tetragonal CsPb2Br5 | vdW-DF-cx | unit cell volume (32 atoms): 1061 Å³
Ni3Sn-type LaAl3 (space group P63/mmc) | GGA-PBEsol | unit cell volume (Z = 2): 173.4 Å³
magnesium zinc rhodium oxide MgZnRh4O8 (space group F-43m) | GGA-PBE | unit cell volume: 640.6 Å³ | number of formula units Z: 4
Zr2GeN (space group P6_3/mmc) | SevenNet-l3i5 (machine-learned potential) | unit cell volume (Z = 2): 127.2 Å³ | volume per atom: 15.90 Å³
titanium niobium vanadium silicide Ti2NbVSi4 (space group Pmmm) | GGA-PBE | unit cell volume (8 atoms): 116.4 Å³
sodium beryllium phosphide NaBeP (space group P4/nmm) | GGA-PBEsol | unit cell volume (6 atoms): 93.24 Å³ | volume per atom: 15.54 Å³
TiPt2 (space group Cmcm) | r²SCAN | unit cell volume (12 atoms): 185.1 Å³ | volume per atom: 15.42 Å³
B2 AlIr (space group Pm-3m) | LDA | unit cell volume (Z = 1): 26.22 Å³
intermetallic Ir2Pt2Ni3 (space group C2/m) | GGA-PBEsol | unit cell volume: 180.9 Å³ | number of formula units Z: 2 | volume per atom: 12.92 Å³
In4As2Se3 (space group C2) | r²SCAN+rVV10 | unit cell volume: 1025 Å³ | number of atoms in the cell: 36
MnGeS4 (space group C2/m) | r²SCAN+rVV10 | unit cell volume: 229.2 Å³ | number of atoms in the cell: 12
beta-Sn3N4 (space group P6_3/m) | PET-OMAD-S (machine-learned potential) | unit cell volume: 232.3 Å³ | number of formula units Z: 2
CaP2S6 (space group C2/c) | r²SCAN | unit cell volume: 857.9 Å³ | number of atoms in the cell: 36
Pb3STe2 (space group I4/mmm) | PET-MAD-S 1.6 (machine-learned potential) | unit cell volume (12 atoms): 388.9 Å³
B4NP2As (space group Pmm2) | GGA-PBEsol | unit cell volume (Z = 1): 84.09 Å³ | volume per atom: 10.51 Å³
intermetallic Mn3FeNi2 (space group P4/mmm) | PET-OMat-S (machine-learned potential) | unit cell volume: 72.37 Å³ | number of formula units Z: 1 | volume per atom: 12.06 Å³
Sb2O5 (space group C2/c) | r²SCAN+rVV10 | unit cell volume: 319.5 Å³ | number of formula units Z: 4 | volume per atom: 11.41 Å³
lithium gallium silicide LiGaSi (space group F-43m) | LAK | unit cell volume (Z = 4): 206.6 Å³
intermetallic HoNi4Zn4Al4 (space group I4/mmm) | GGA-PBE | unit cell volume (26 atoms): 368.9 Å³
KTaO3 (space group Pm-3m) | LDA | unit cell volume: 62.18 Å³ | number of atoms in the cell: 5
delafossite AgAlO2 (space group R-3m) | GGA-PBEsol | unit cell volume (hexagonal axes): 131.0 Å³ | number of formula units Z: 3
intermetallic WCo2Al3 (space group P4/mmm) | PET-OMAD-S (machine-learned potential) | unit cell volume: 75.02 Å³ | number of atoms in the cell: 6
tin silicide SnSi7 (space group I-42m) | vdW-DF3-opt1 | unit cell volume: 348.9 Å³ | number of atoms in the cell: 16
Cd2MgSSe2 (space group P-3m1) | GGA-PBEsol | unit cell volume: 125.0 Å³ | number of atoms in the cell: 6 | volume per atom: 20.84 Å³
potassium copper iron oxide KCuFe2O4 (space group Pc) | r²SCAN | unit cell volume (Z = 2): 236.3 Å³
CoPtNi (space group P3m1) | GGA-PBEsol | unit cell volume: 36.84 Å³ | number of atoms in the cell: 3
fcc Ir (space group Fm-3m) | PET-OMAD-S (machine-learned potential) | unit cell volume (4 atoms): 56.14 Å³
iridium germanide Ir3Ge2 (space group Cmcm) | r²SCAN | unit cell volume: 298.0 Å³ | number of formula units Z: 4 | volume per atom: 14.90 Å³
barium strontium calcium selenide BaSrCa6Se8 (space group Imm2) | GGA-PBEsol | unit cell volume: 875.7 Å³ | number of formula units Z: 2
Ba4SbI5 (space group Cmmm) | r²SCAN+rVV10 | unit cell volume: 1010 Å³ | number of formula units Z: 2
hafnium niobium copper silicide HfNbCu2Si4 (space group P4mm) | PET-OMAD-S (machine-learned potential) | unit cell volume (Z = 1): 114.4 Å³
lithium cadmium oxide Li2CdO2 (space group Fdd2) | r²SCAN | unit cell volume: 429.6 Å³ | number of formula units Z: 8